First-principles data

Crystal & Space group & Theory & Remark & Bulk-to-shear modulus ratio & Longitudinal sound velocity [km/s] & Shear wave velocity [km/s] & Mean acoustic wave velocity [km/s] & Debye temperature [K] & Minimum lattice thermal conductivity [W/(m K)] \\
\hline
Pr$_{6}$CoBr$_{10}$ & P$\bar{1}$ & r2SCAN+rVV10 & - & 1.87 & 2.56 & 1.43 & 1.59 & 146 & 0.29 \\
C$_{7}$H$_{5}$ONS & P2$_{1}$ & r2SCAN+rVV10 & - & 2.95 & 3.37 & 1.63 & 1.83 & 248 & 0.77 \\
Ag$_{2}$MnO$_{4}$Zn & P2/m & r2SCAN+U & - & 3.63 & 5.39 & 2.42 & 2.73 & 355 & 1.1 \\
VP2O7 & Fdd2 & r2SCAN+U & - & 1.24 & 5.96 & 3.71 & 4.09 & 520 & 1.4 \\
FePt$_{6}$Zn$_{5}$ & Immm & r2SCAN meta-GGA & metallic, and in good metals electrons carry most of the heat & 2.75 & 4.42 & 2.19 & 2.46 & 302 & 0.84 \\
olivine-type Ca$_{2}$S$_{4}$Sn & - & r2SCAN+rVV10 & - & 2.39 & 4.85 & 2.51 & 2.81 & 281 & 0.62 \\
Ca$_{3}$Hg & Pnma & r2SCAN meta-GGA & metallic, and in good metals electrons carry most of the heat & 2.28 & 3.22 & 1.69 & 1.89 & 172 & 0.34 \\
Fe$_{4}$Si$_{4}$Zr$_{3}$ & Immm & r2SCAN meta-GGA & metallic, and in good metals electrons carry most of the heat & 1.58 & 6.70 & 3.92 & 4.35 & 528 & 1.3 \\
GeRh$_{6}$Ti & P4/mmm & r2SCAN meta-GGA & metallic, and in good metals electrons carry most of the heat & 2.30 & 5.96 & 3.13 & 3.50 & 433 & 1.2 \\
Ir$_{2}$MnNi & I$\bar{4}$m2 & r2SCAN meta-GGA & metallic, and in good metals electrons carry most of the heat & 2.07 & 5.13 & 2.78 & 3.11 & 393 & 1.1 \\
Mn$_{2}$SnZr$_{2}$ & Cmmm & r2SCAN meta-GGA & metallic, and in good metals electrons carry most of the heat & 2.07 & 4.62 & 2.50 & 2.80 & 310 & 0.74 \\
Al$_{2}$HfNi$_{9}$ & P4/mmm & r2SCAN meta-GGA & metallic, and in good metals electrons carry most of the heat & 2.03 & 6.03 & 3.28 & 3.66 & 483 & 1.4 \\
Dy$_{3}$Ga$_{9}$Pd$_{2}$ & Immm & r2SCAN meta-GGA & metallic, and in good metals electrons carry most of the heat & 1.95 & 4.33 & 2.39 & 2.66 & 304 & 0.74 \\
Be$_{4}$O$_{7}$Te & F$\bar{4}$3m & r2SCAN meta-GGA & - & 1.64 & 9.31 & 5.40 & 5.99 & 855 & 2.6 \\
MgPdZn & Imma & r2SCAN meta-GGA & metallic, and in good metals electrons carry most of the heat & 2.23 & 5.03 & 2.66 & 2.98 & 351 & 0.90 \\
BN$_{4}$PSi & R3 & r2SCAN meta-GGA & - & 2.35 & 11.7 & 6.09 & 6.82 & 893 & 2.6 \\
ordered Ba$_{0.5}$Sr$_{0.5}$Sn & Pmc2$_{1}$ & r2SCAN meta-GGA & metallic, and in good metals electrons carry most of the heat & 1.58 & 3.46 & 2.03 & 2.25 & 201 & 0.38 \\
Al$_{3}$BrGe$_{3}$Li$_{4}$O$_{12}$ & P$\bar{4}$3n & r2SCAN meta-GGA & - & 1.85 & 5.58 & 3.13 & 3.48 & 430 & 1.1 \\
ordered SnSe$_{0.5}$S$_{0.5}$ & Pmc2$_{1}$ & r2SCAN+rVV10 & - & 1.53 & 3.26 & 1.93 & 2.13 & 215 & 0.45 \\
La3Ni7Ga2 & R-3m & r2SCAN meta-GGA & metallic, and in good metals electrons carry most of the heat & 2.68 & 4.48 & 2.23 & 2.51 & 296 & 0.79 \\
C$_{14}$H$_{18}$CoN$_{12}$O$_{8}$ & P$\bar{1}$ & r2SCAN+rVV10 & - & 2.70 & 3.69 & 1.84 & 2.06 & 287 & 0.90 \\
GaLa$_{6}$Ru$_{2}$ & C2/m & r2SCAN meta-GGA & metallic, and in good metals electrons carry most of the heat & 2.91 & 2.73 & 1.33 & 1.49 & 146 & 0.32 \\
AgAlGeSe$_{4}$ & I$\bar{4}$ & r2SCAN+rVV10 & - & 2.27 & 3.48 & 1.84 & 2.05 & 208 & 0.46 \\
TaVTe3 & C2/m & r2SCAN+rVV10 & - & 1.79 & 2.74 & 1.55 & 1.72 & 173 & 0.37 \\